{"formula": "YNiPt", "sg": "Imma", "xc": "r²SCAN", "stiffness coefficient c11 [GPa]": 246, "stiffness coefficient c12 [GPa]": 89.0, "stiffness coefficient c13 [GPa]": 130, "stiffness coefficient c22 [GPa]": 273, "stiffness coefficient c23 [GPa]": 110, "stiffness coefficient c33 [GPa]": 220}
{"formula": "TaNi2Pd", "sg": "I4/mmm", "xc": "r²SCAN", "stiffness coefficient c11 [GPa]": 326, "stiffness coefficient c12 [GPa]": 212, "stiffness coefficient c13 [GPa]": 184, "stiffness coefficient c33 [GPa]": 319, "stiffness coefficient c44 [GPa]": 131, "stiffness coefficient c66 [GPa]": 108}
{"formula": "Sc7AsS5", "sg": "Cmcm", "xc": "r²SCAN", "stiffness coefficient c44 [GPa]": 44.7, "stiffness coefficient c55 [GPa]": 55.5, "stiffness coefficient c66 [GPa]": 85.1}
{"formula": "Ti2RuSi2", "sg": "P4/mbm", "xc": "r²SCAN", "stiffness coefficient c11 [GPa]": 335, "stiffness coefficient c12 [GPa]": 160, "stiffness coefficient c13 [GPa]": 118, "stiffness coefficient c33 [GPa]": 242, "stiffness coefficient c44 [GPa]": 122, "stiffness coefficient c66 [GPa]": 134}
{"formula": "K2Pb3(CO3)3F2", "sg": "P63/mmc", "xc": "r2SCAN+rVV10", "stiffness coefficient c11 [GPa]": 108, "stiffness coefficient c12 [GPa]": 59.6, "stiffness coefficient c13 [GPa]": 25.3, "stiffness coefficient c33 [GPa]": 80.5, "stiffness coefficient c44 [GPa]": 15.4}
{"formula": "BaCa2MgTe4", "sg": "Cmcm", "xc": "r2SCAN+rVV10", "stiffness coefficient c11 [GPa]": 71.1, "stiffness coefficient c12 [GPa]": 27.4, "stiffness coefficient c13 [GPa]": 20.4, "stiffness coefficient c22 [GPa]": 57.8, "stiffness coefficient c23 [GPa]": 21.8, "stiffness coefficient c33 [GPa]": 55.8}
{"formula": "Y2GaTe", "sg": "Cmcm", "xc": "r2SCAN+rVV10", "stiffness coefficient c11 [GPa]": 119, "stiffness coefficient c12 [GPa]": 39.5, "stiffness coefficient c13 [GPa]": 54.1, "stiffness coefficient c22 [GPa]": 128, "stiffness coefficient c23 [GPa]": 32.4, "stiffness coefficient c33 [GPa]": 122}
{"formula": "open-framework silicon (Si24)", "sg": "Cmcm", "xc": "r²SCAN", "stiffness coefficient c11 [GPa]": 171, "stiffness coefficient c12 [GPa]": 37.2, "stiffness coefficient c13 [GPa]": 36.5, "stiffness coefficient c22 [GPa]": 207, "stiffness coefficient c23 [GPa]": 43.1, "stiffness coefficient c33 [GPa]": 152}
{"formula": "V2Ru3Pt3", "sg": "Pmmm", "xc": "r²SCAN", "stiffness coefficient c11 [GPa]": 477, "stiffness coefficient c12 [GPa]": 186, "stiffness coefficient c13 [GPa]": 228, "stiffness coefficient c22 [GPa]": 482, "stiffness coefficient c23 [GPa]": 209, "stiffness coefficient c33 [GPa]": 461}
{"formula": "SrRuN3", "sg": "P2/m", "xc": "r²SCAN", "stiffness coefficient c46 [GPa]": -5.7}
{"formula": "Li2InAlTe4", "sg": "I-4", "xc": "r2SCAN+rVV10", "stiffness coefficient c16 [GPa]": -0.5}
{"formula": "Y2Pd8As", "sg": "P4/mmm", "xc": "r²SCAN", "stiffness coefficient c11 [GPa]": 203, "stiffness coefficient c12 [GPa]": 114, "stiffness coefficient c13 [GPa]": 112, "stiffness coefficient c33 [GPa]": 208, "stiffness coefficient c44 [GPa]": 56.2, "stiffness coefficient c66 [GPa]": 65.6}
{"formula": "LiAcNH", "sg": "P4/nmm", "xc": "r²SCAN", "stiffness coefficient c11 [GPa]": 147, "stiffness coefficient c12 [GPa]": 60.9, "stiffness coefficient c13 [GPa]": 22.8, "stiffness coefficient c33 [GPa]": 129, "stiffness coefficient c44 [GPa]": 32.9, "stiffness coefficient c66 [GPa]": 66.6}
{"formula": "Ni3Pt2Ga2", "sg": "C2/m", "xc": "r²SCAN", "stiffness coefficient c44 [GPa]": 62.6, "stiffness coefficient c55 [GPa]": 66.7, "stiffness coefficient c66 [GPa]": 96.6, "stiffness coefficient c15 [GPa]": -16.8, "stiffness coefficient c25 [GPa]": -6.4, "stiffness coefficient c35 [GPa]": -4.6}
{"formula": "indium(III) selenide", "sg": "C2/m", "xc": "r2SCAN+rVV10", "stiffness coefficient c46 [GPa]": 1.3}
{"formula": "LaCuGeF", "sg": "P4/nmm", "xc": "r²SCAN", "stiffness coefficient c11 [GPa]": 182, "stiffness coefficient c12 [GPa]": 49.3, "stiffness coefficient c13 [GPa]": 73.1, "stiffness coefficient c33 [GPa]": 127, "stiffness coefficient c44 [GPa]": 60.0, "stiffness coefficient c66 [GPa]": 37.7}
{"formula": "titanium monoxide", "sg": "P1", "xc": "r2SCAN+U", "stiffness coefficient c45 [GPa]": -2.6, "stiffness coefficient c46 [GPa]": 1.3, "stiffness coefficient c56 [GPa]": 3.9}
{"formula": "Nb3Se2", "sg": "I4/mmm", "xc": "r2SCAN+rVV10", "stiffness coefficient c11 [GPa]": 291, "stiffness coefficient c12 [GPa]": 89.6, "stiffness coefficient c13 [GPa]": 17.6, "stiffness coefficient c33 [GPa]": 63.0, "stiffness coefficient c44 [GPa]": 16.4, "stiffness coefficient c66 [GPa]": 107}
{"formula": "LaPd2Ga3", "sg": "P6/mmm", "xc": "r²SCAN", "stiffness coefficient c11 [GPa]": 171, "stiffness coefficient c12 [GPa]": 73.4, "stiffness coefficient c13 [GPa]": 81.3, "stiffness coefficient c33 [GPa]": 208, "stiffness coefficient c44 [GPa]": 49.3}
{"formula": "α-osmium tetraphosphide", "sg": "P21/c", "xc": "r²SCAN", "stiffness coefficient c46 [GPa]": 31.3}
{"formula": "TaRh2Pt", "sg": "P4/mmm", "xc": "r²SCAN", "stiffness coefficient c11 [GPa]": 444, "stiffness coefficient c12 [GPa]": 211, "stiffness coefficient c13 [GPa]": 215, "stiffness coefficient c33 [GPa]": 437, "stiffness coefficient c44 [GPa]": 183, "stiffness coefficient c66 [GPa]": 177}
{"formula": "BaBON", "sg": "P21/c", "xc": "r²SCAN", "stiffness coefficient c46 [GPa]": -6.1}
{"formula": "Pd3CuGa4", "sg": "R3", "xc": "r²SCAN", "stiffness coefficient c11 [GPa]": 220, "stiffness coefficient c12 [GPa]": 113, "stiffness coefficient c13 [GPa]": 97.2, "stiffness coefficient c33 [GPa]": 222, "stiffness coefficient c44 [GPa]": 57.8, "stiffness coefficient c14 [GPa]": 10.8}
{"formula": "Sc2Mg3Ag2Au", "sg": "P-4m2", "xc": "r²SCAN", "stiffness coefficient c11 [GPa]": 132, "stiffness coefficient c12 [GPa]": 29.5, "stiffness coefficient c13 [GPa]": 60.4, "stiffness coefficient c33 [GPa]": 88.6, "stiffness coefficient c44 [GPa]": 52.3, "stiffness coefficient c66 [GPa]": 18.8}